Calculated properties

We ran r2SCAN+rVV10 on BaAg₅(112̄1) deposited on NbAs(001) and found that its shortest interatomic distance across the interface is 2.70 angstrom. When the (010) Nb₃CrB₇ surface (Cmcm, orthorhombic) (terminated by 2 B, with 2 Nb beneath) is calculated with r2SCAN, the surface energy γ̄ (mean of top and bottom surfaces) is 2.66 J/m2 and the average isotropic surface stress (positive = tensile) is 4.1 N/m. When an In antisite on the Al site in InAl₂Sb₃ (Cc, monoclinic) (4a site at x = 0.0, y = 0.25, z = 0.5, growth conditions giving the lowest defect formation energy) is calculated with r2SCAN+rVV10 with HSE06 band edges, the formation energy (charge 0, Fermi level at VBM) is 0.02 eV. We ran r2SCAN on MgZrPt₂Bi₂ (I4̄2d, tetragonal) and found that its per-atom electron population of the occupied Zr(4d) states is 2.9, its mean energy of the filled zirconium 4d states measured from the Fermi level is -2.86 eV, its per-atom electron population of the occupied Pt(5d) states is 9.1, its mean energy of the filled platinum 5d states measured from the Fermi level is -4.05 eV, its per-atom electron population of the occupied Bi(6s) states is 1.8 and its mean energy of the filled bismuth 6s states measured from the Fermi level is -11.78 eV. We ran B3LYP on MgHg₂Be₂Se₅ (I4̄m2, tetragonal) and found that its computed E_gap is 2.06 eV. We ran r2SCAN on Zr6ZnO (P-1) and found that its bulk modulus is 112 GPa. We ran r2SCAN on CaPd₆Si₄ (P6̄m2, hexagonal) and found that its wavelength of the dip in R(λ) is 560 nm and its reflectivity at the dip is 44 %. We ran PET-OMat-S (machine-learned potential) on AgAu₃Br₃I (Cm, monoclinic) and found that its wavenumber of the lowest-lying optical phonon at the Brillouin zone centre (negative if imaginary) is 13.25 cm-1. When Rb₂SbF₅ (Cmcm, orthorhombic) is calculated with r2SCAN (remark: has imaginary modes), the most imaginary phonon frequency is -17 cm-1, the high-frequency edge of the phonon DOS is 559 cm-1 and the highest longitudinal-optic mode frequency at the Brillouin zone centre is 559 cm-1. When YAgSe₂ (C2, monoclinic) is calculated with PET-OMAD-S (machine-learned potential), the wavenumber of the lowest-lying optical phonon at the Brillouin zone centre (negative if imaginary) is 49.21 cm-1. When K4Np3PuSe8 (R-3m) is calculated with r2SCAN+rVV10, the J_s is 0.41 T. We ran PBEsol on Rh₂Sn₃Ge (Fmm2, orthorhombic) and found that its wavenumber of the lowest-lying optical phonon at the Brillouin zone centre (negative if imaginary) is 64.35 cm-1. We ran r2SCAN+rVV10 on Cu(111) deposited on Si(111) (remark: this method failed a lab check: work of separation) and found that its separation work is 3.01 J/m2. As measured, the interface of Si with Al2O3 has a valence band offset of 3.75 eV (Si's edge is the higher, film, XPS) and a conduction band offset of 2.08 eV (Al2O3's edge is the higher, 5.3 nm film, photoelectron spectroscopy). We ran r2SCAN+rVV10 with HSE06 band edges on a Si(110)/monoclinic Al₂O₃(100) heterostructure and found that its valence band offset ΔE_v (positive if lower in Al₂O₃) is 3.55 eV and its conduction band offset ΔE_c (positive if lower in Al₂O₃) is -1.97 eV. When Pt₂NbGa (P6₃/mmc, hexagonal) is calculated with r2SCAN, the free-carrier plasma frequency is 2.43 eV, the v_F,rms is 2.29 ×10⁵ m/s, the resistivity–mean free path product (ρλ) is 24.6 ×10⁻¹⁶ Ω m², the minimum unscreened plasma frequency is 2.05 eV, the maximum plasma frequency is 2.60 eV and the resistivity–mean free path product along the best axis is 24.2 ×10⁻¹⁶ Ω m². We ran r2SCAN+rVV10 on Hg₃TeSe₂ (Cc, monoclinic) and found that its elastic stiffness C46 is -6.3 GPa. When Sc₅GaAl₂ (I4/mcm, tetragonal) is calculated with r2SCAN, the PDOS(E_F) of scandium 3d orbitals per eV per atom of Sc is 1.04, the PDOS(E_F) of gallium 4s orbitals per eV per atom of Ga is 0.006, the PDOS(E_F) of gallium 4p orbitals per eV per atom of Ga is 0.57 and the PDOS(E_F) of aluminum 3p orbitals per eV per atom of Al is 0.38. We ran r2SCAN+rVV10 on C₁₂H₁₆N₂O (P1̄, triclinic) and found that its electron effective mass for density of states calculations is 7.7 mₑ, its CB effective density of states at room temperature is 5.4e+20 per cm³, its CB1–CB2 separation is 0.00 eV, its m_h* is 8.5 mₑ, its m_dh* is 7.0 mₑ and its effective density of states at the valence band edge at room temperature is 4.6e+20 per cm³. When CuHg₂BS₄ (I4̄, tetragonal) is calculated with vdW-DF3-opt1, the formation enthalpy is -0.33 eV atom⁻¹. When Zr₄GaC₃ (P6₃/mmc, hexagonal) is calculated with r2SCAN, the average atomic basin volume of zirconium from Bader analysis is 12.7 Å^3, the average atomic basin volume of gallium from Bader analysis is 25.4 Å^3 and the average atomic basin volume of carbon from Bader analysis is 14.8 Å^3. We ran r2SCAN on Na₂SO₄ (Cmcm, orthorhombic) and found that its electron effective mass along [010] is 0.53 mₑ, its conduction-band effective mass along c is 0.53 mₑ and its electron effective mass along [100] is 0.54 mₑ. When TaTiNb₄Si₄ (P4/m, tetragonal) is calculated with HSE06 (remark: without LO-TO splitting), the highest-frequency Γ mode without LO–TO splitting is 493 cm-1. When CsKTl₂Cl₈ (I4̄, tetragonal) is calculated with r2SCAN+rVV10, the per-atom electron population of the occupied Tl(6p) states is 1.3, the per-atom electron population of the occupied Cl(3p) states is 5.5 and the occupied Cl 3p band center relative to the valence band maximum is -0.88 eV. We ran HSE06 on Na₂PmPuTe₄ (P2/m, monoclinic) (remark: 4f levels left out) and found that its computed direct gap E_g^dir is 1.74 eV.